1. TaMoGe2Si2 (Amm2): rev-vdW-DF2 ΔH_f -0.19 eV/atom
2. Ti2Nb6Rh (C2/m): r2SCAN meta-GGA ΔH_f -0.15 eV/atom
3. Sc₆Mg₂ON (Fm3̄m, cubic): r2SCAN meta-GGA ΔH_f -1.13 eV/atom
4. LiS₈ (P1̄, triclinic): HSE06+D3(BJ) (remark: doubtful: it includes the strain energy of another functional's geometry) ΔH_f -0.14 eV/atom
5. A15 Zr₃Au (Pm3̄n, cubic): optB86b-vdW ΔH_f -0.38 eV/atom
6. Tl₄O₄ClFI₂ (Fmm2, orthorhombic): rVV10 ΔH_f -0.84 eV/atom
7. C24H22Na2O12P4 (P-1): r2SCAN+rVV10 ΔH_f -0.68 eV/atom
8. TaV₃Ga₂ (C2/m, monoclinic): r2SCAN meta-GGA ΔH_f -0.18 eV/atom
9. C₁₀H₁₀Cl₂N₂O₄ (P2₁/c, monoclinic): r2SCAN+rVV10 ΔH_f -0.40 eV/atom
10. Al₂BP₂As (I4̄m2, tetragonal): HSE06 hybrid DFT (remark: doubtful: it includes the strain energy of another functional's geometry) ΔH_f -0.34 eV/atom
11. Fe₁₂Al₄C₃ (Im3̄m, cubic): r2SCAN meta-GGA ΔH_f -0.02 eV/atom
12. Y₂Ni₂Sb (P4/mbm, tetragonal): r2SCAN meta-GGA ΔH_f -0.64 eV/atom
13. VPtSSe₃ (P3m1, trigonal): rVV10 ΔH_f -0.52 eV/atom
14. KMgZnBO₃Cl₂ (R3, rhombohedral): r2SCAN meta-GGA ΔH_f -2.32 eV/atom
15. NbVO₅ (Cc, monoclinic): r2SCAN meta-GGA ΔH_f -2.70 eV/atom
16. InGa₂AlP₄ (Cm, monoclinic): r2SCAN meta-GGA ΔH_f -0.52 eV/atom
17. ZrCu₂SiGe (Cmcm, orthorhombic): DFT (PBEsol) (remark: doubtful: it relaxed to a cell whose proportions differ from the given one's by over 8%) ΔH_f -0.45 eV/atom
18. Cd6Zn2SSe7 (P3m1): r2SCAN+SOC ΔH_f -0.77 eV/atom
19. C₈H₂Ag₅N₅O₉ (P1̄, triclinic): r2SCAN+rVV10 ΔH_f 0.08 eV/atom
20. Zr₃TaIn₂C₂ (P3m1, trigonal): HSE06 hybrid DFT ΔH_f -0.78 eV/atom
21. WMo₃ (P4/mmm, tetragonal): r2SCAN meta-GGA ΔH_f 0.00 eV/atom
22. Ta₄C₂PS (P6̄m2, hexagonal): r2SCAN meta-GGA ΔH_f -0.82 eV/atom
23. Pd₂As₃N (P2₁, monoclinic): HSE06 hybrid DFT (remark: doubtful: it includes the strain energy of another functional's geometry) ΔH_f 0.05 eV/atom
24. HfTi2Ga3 (P-3m1): MS-B86bl (remark: doubtful: it includes the strain energy of another functional's geometry) ΔH_f -0.35 eV/atom
25. MgY₂Ni₄Si₃ (P4̄m2, tetragonal): PET-OMat-S (machine-learned potential) ΔH_f -0.70 eV/atom
26. Ba₂YPuS₆ (P2₁/c, monoclinic): r2SCAN+rVV10 ΔH_f -2.12 eV/atom
27. SnTaTe₂ (P6₃/mmc, hexagonal): r2SCAN+rVV10 ΔH_f -0.23 eV/atom
28. Pt₄Ag (I4/m, tetragonal): DFT (PBEsol) ΔH_f 0.04 eV/atom
29. Pt₂AuZn₄ (Cmmm, orthorhombic): r2SCAN meta-GGA ΔH_f -0.46 eV/atom
30. AgMg₂InS₄ (Pmn2₁, orthorhombic): r2SCAN meta-GGA ΔH_f -1.11 eV/atom
31. ε-Cu₃Sn (Cmcm, orthorhombic): RPBE ΔH_f 0.02 eV/atom [experimental value: Cu3Sn (ε): formation enthalpy -33 kJ/mol (298 K)]
32. Ra₃MnSn₂O₉ (P3̄m1, trigonal): r2SCAN+U ΔH_f -2.38 eV/atom